Calculations on electrons in MgAl2Te2Se2 (C2) with r2SCAN+SOC yield a maximum power factor divided by relaxation time at 300 K of 5.7 ×10¹⁰ W/(m K² s), a maximum power factor divided by relaxation time at 600 K of 22 ×10¹⁰ W/(m K² s) and a maximum power factor divided by relaxation time at 900 K of 44 ×10¹⁰ W/(m K² s).
Calculations on holes in Ba2NiPtO6 (P-3m1) with r2SCAN+U+SOC (remark: The undoped crystal's own electrons and holes change the coefficient by 10 μV/K or more up to 10¹⁹ per cm³ at 900 K, and the second set's often at heavier doping and lower temperature too. Those values, of which some even have their sign reversed, hang on the gap, and on giving electrons and holes the same relaxation time. HSE06 gives these bands a gap of 2.47 eV; The holes are so heavy that they may hop rather than move in bands, which the calculation assumes) yield a maximum power factor divided by relaxation time at 300 K of 8.9 ×10¹⁰ W/(m K² s), a maximum power factor divided by relaxation time at 600 K of 7.8 ×10¹⁰ W/(m K² s) and a maximum power factor divided by relaxation time at 900 K of 7.3 ×10¹⁰ W/(m K² s).
With HSE06+SOC, we obtain for holes in Cu2MgSiTe4 (I-42m) a maximum power factor divided by relaxation time at 300 K of 5.5 ×10¹⁰ W/(m K² s), a maximum power factor divided by relaxation time at 600 K of 18 ×10¹⁰ W/(m K² s) and a maximum power factor divided by relaxation time at 900 K of 38 ×10¹⁰ W/(m K² s).
Calculations on holes in CdSnP2 chalcopyrite with HSE06+SOC yield a maximum power factor divided by relaxation time at 300 K of 12 ×10¹⁰ W/(m K² s), a maximum power factor divided by relaxation time at 600 K of 38 ×10¹⁰ W/(m K² s) and a maximum power factor divided by relaxation time at 900 K of 68 ×10¹⁰ W/(m K² s).
With r2SCAN+SOC, we obtain for electrons in Zr2TeS3 (C2/m) (remark: The undoped crystal's own electrons and holes change the coefficient by 10 μV/K or more up to 10¹⁹ per cm³ at 300 K, up to 10²⁰ at 600 K and up to 10²¹ at 900 K, and the second set's often at heavier doping and lower temperature too. Those values, of which some even have their sign reversed, hang on the gap, and on giving electrons and holes the same relaxation time. r2SCAN usually makes a gap too narrow. HSE06 gives these bands a gap of 0.39 eV) a maximum PF/τ at 300 K with a Seebeck coefficient of at least 100 μV/K in magnitude of 14 ×10¹⁰ W/(m K² s).
Calculations on electrons in MoAl5 (P6_322) with r2SCAN+SOC (remark: The undoped crystal's own electrons and holes change the coefficient by 10 μV/K or more up to 10²¹ per cm³ at 300 K, up to 10²¹ at 600 K and up to 10²¹ at 900 K, and the second set's often at heavier doping and lower temperature too. Those values hang on the overlap, and on giving electrons and holes the same relaxation time. HSE06 gives these bands no gap) yield a maximum power factor divided by relaxation time at 300 K of 0.0035 ×10¹⁰ W/(m K² s).
Calculations on electrons in LiHC2O2 (P-1) with r2SCAN+SOC yield a maximum power factor divided by relaxation time at 300 K of 12 ×10¹⁰ W/(m K² s), a maximum power factor divided by relaxation time at 600 K of 18 ×10¹⁰ W/(m K² s) and a maximum power factor divided by relaxation time at 900 K of 16 ×10¹⁰ W/(m K² s).
Calculations on electrons in MgCdGe2P4 (I-4) with r2SCAN+SOC yield a maximum PF/τ at 300 K with a Seebeck coefficient of at least 100 μV/K in magnitude of 20 ×10¹⁰ W/(m K² s).